Computed values

| formula | space group | case | theory | remark | result |
|---|---|---|---|---|---|
| In2O3 | - | V migration by the interstitial mechanism, bixbyite, charge +5 | hybrid DFT (HSE06) | this method missed its lab check | migration barrier (in all three dimensions) 1.62 eV |
| Ag2CdSiSe2S2 | C2 | Ag migration by the vacancy mechanism, charge: 1, path: the easiest | r²SCAN on a learned potential's paths | - | migration barrier 0.40 eV |
| AlN | - | Al migration by the vacancy mechanism, wurtzite, charge -3 | RPA+ on HSE06's orbitals | not checked against measurements | migration barrier (one hop, over the second shortest distance, 3.11 Å) 2.13 eV |
| zinc blende indium phosphide | F-43m | Ru hopping between interstitial positions, q = 0, unpaired electrons: 2 | DFT (r2SCAN) | - | migration barrier (in all three dimensions) 0.50 eV |
| diamond-cubic silicon | - | vacancy-mediated Ga diffusion on the Si sublattice, q = 0, unpaired electrons: 1 | DFT (r2SCAN) | this method missed its lab check | migration barrier (in all three dimensions) 1.36 eV |
| zinc blende ZnSe | F-43m | N hopping between interstitial positions, q = +1, unpaired electrons: 2 | DFT (r2SCAN) | If the spin changes on the way, to 0 unpaired electrons, the barrier in r2SCAN could be as low as 0.99 eV; If the spin changes on the way, to 0 unpaired electrons, the barrier in HSE06 could be as low as 1.06 eV; In r2SCAN, in the smaller cell, this record's own spin lies at only 0.99 eV at the highest saddle of the path with 0 unpaired electrons | migration barrier (in all three dimensions) 1.31 eV |
| zinc blende ZnTe | - | N hopping between interstitial positions, q = -1 | RPA+ on r²SCAN's orbitals | The final single points moved r2SCAN's barrier by +0.13 eV, so it depends on the k-points, or on which electronic state a run finds; this method missed its lab check | migration barrier (in all three dimensions) 0.80 eV |
| rutile tin dioxide | - | N hopping between interstitial positions, q = +3 | hybrid DFT (HSE06) | this method missed its lab check | migration barrier (along [0 0 1]) 0.64 eV |
| rock salt magnesium oxide | Fm-3m | Br hopping between interstitial positions, q = -1 | hybrid DFT (HSE06) | - | migration barrier (in all three dimensions) 1.79 eV |
| rutile titanium dioxide | P42/mnm | vacancy-mediated Al diffusion on the Ti sublattice, q = -5 | DFT (r2SCAN) | The guest and the vacancy have formal charges of one sign, so they may repel, and be kept together only by the definition | migration barrier (in all three dimensions) 1.70 eV; top of the highest hop in which the guest moves 1.70 eV |
| HfZrO4 | Pc | C migration by the interstitial mechanism, ordered ferroelectric, charge +4 | DFT (r2SCAN) | - | migration barrier (along [1 0 0]) 0.98 eV; upper bound on the migration barrier (within the (0 1 0) plane) 1.65 eV; upper bound on the migration barrier (in all three dimensions) 2.40 eV |
| monoclinic Cu2SiS3 | Cc | Cu migration by the vacancy mechanism, charge: 1, path: the easiest | HSE06 on a learned potential's paths | - | migration barrier 0.61 eV |
| zinc blende gallium phosphide | - | Sb hopping between interstitial positions, q = +1 | hybrid DFT (HSE06) | - | migration barrier (in all three dimensions) 1.25 eV |
| bixbyite scandium oxide | Ia-3 | Ag hopping between interstitial positions, q = +1 | hybrid DFT (HSE06) | - | migration barrier (in all three dimensions) 1.24 eV |
| diamond-cubic germanium | Fd-3m | Pd hopping between interstitial positions, q = 0 | hybrid DFT (HSE06) | - | migration barrier (in all three dimensions) 0.04 eV |
| BeO | - | Fe migration by the interstitial mechanism, wurtzite, charge 0, unpaired electrons: 2 | hybrid DFT (HSE06) | this method missed its lab check | migration barrier (within the (0 0 1) plane) 0.65 eV |
| zinc blende cadmium telluride | - | Na hopping between interstitial positions, q = +1 | RPA+ on HSE06's orbitals | this method missed its lab check | migration barrier (in all three dimensions) 0.58 eV |
| CdZn3Se4 | P-43m | Se hopping between interstitial positions, path: the easiest | r²SCAN on a learned potential's paths | - | migration barrier 0.12 eV |
| 3C-silicon carbide | - | N hopping between interstitial positions, q = +1, unpaired electrons: 2 | hybrid DFT (HSE06) | If the spin changes on the way, to 0 unpaired electrons, the barrier in r2SCAN could be as low as 1.42 eV; If the spin changes on the way, to 0 unpaired electrons, the barrier in HSE06 could be as low as 1.19 eV; this method missed its lab check | migration barrier (in all three dimensions) 2.71 eV |
| ZnS | - | Co migration by the interstitial mechanism, zinc-blende, charge +2, unpaired electrons: 3 | DFT (r2SCAN) | this method missed its lab check | migration barrier (in all three dimensions) 0.67 eV |
| hcp ruthenium | P63/mmc | vacancy-mediated Cr diffusion on the Ru sublattice | DFT (r2SCAN) | - | migration barrier (in all three dimensions) 2.06 eV; top of the highest hop in which the guest moves 1.30 eV; activation energy of diffusion 4.96 eV; vacancy formation energy 2.89 eV; solute-vacancy binding energy (positive if they attract) -0.01 eV |
| zinc blende boron nitride | F-43m | In hopping between interstitial positions, q = +1 | DFT (r2SCAN) | - | migration barrier (in all three dimensions) 6.35 eV |
| ordered zinc blende InGaAs2 | - | Ag hopping between interstitial positions, q = +1 | RPA+ on HSE06's orbitals | The program warned of gap_may_close | migration barrier (in all three dimensions) 0.35 eV |
| β-gallium oxide | C2/m | Cl hopping between interstitial positions, q = -1 | DFT (r2SCAN) | - | migration barrier (along [0 1 0]) 0.21 eV; upper bound on the migration barrier (within the (2 0 -1) plane) 2.34 eV; upper bound on the migration barrier (in all three dimensions) 2.44 eV |
| wurtzite gallium nitride | - | Sn hopping between interstitial positions, q = +4 | hybrid DFT (HSE06) | In r2SCAN a form with the displaced host atom further from the guest, or the host further rearranged, lies up to 0.5 eV below the lowest compact form; this method missed its lab check | migration barrier (within the (0 0 1) plane) 2.07 eV |
| ZnO | - | O migration by the vacancy mechanism, wurtzite, charge +2 | CCSD(T) embedded in RPA+ | not checked against measurements | migration barrier (one hop, over the shortest distance, 3.21 Å) 1.68 eV |
| monoclinic hafnium oxide | - | H hopping between interstitial positions, q = +1 | hybrid DFT (HSE06) | this method missed its lab check | migration barrier (within the (1 0 0) plane) 0.53 eV |
| zinc blende gallium arsenide | - | vacancy-mediated Y diffusion on the Ga sublattice, q = -3 | RPA+ on r²SCAN's orbitals | this method missed its lab check | migration barrier (in all three dimensions) 2.33 eV |
| fcc rhodium | Fm-3m | B hopping between interstitial positions | DFT (r2SCAN) | - | migration barrier (in all three dimensions) 2.17 eV |
| fluorite-type calcium fluoride | Fm-3m | K hopping between interstitial positions, q = +1 | hybrid DFT (HSE06) | - | migration barrier (in all three dimensions) 2.21 eV |
| ordered zinc blende SiGe | - | Ru hopping between interstitial positions, q = 0, unpaired electrons: 2 | DFT (r2SCAN) | The search reached its limit of time before it had tried every likely hop, so a lower path is likelier than usual | migration barrier (in all three dimensions) 1.07 eV |
| kagome CoSn | - | Co vacancy hopping, path: the easiest | r²SCAN on a learned potential's paths | - | migration barrier 1.66 eV |